Calculated properties

formula; space group; case; theory; maximum PF/τ at room temperature [×10¹⁰ W/(m K² s)]; maximum PF/τ at 600 K [×10¹⁰ W/(m K² s)]; maximum PF/τ at 900 K [×10¹⁰ W/(m K² s)]
Ag2SiS3; Cmc21; electron carriers; HSE06 + SOC; 2.1; 5.7; 10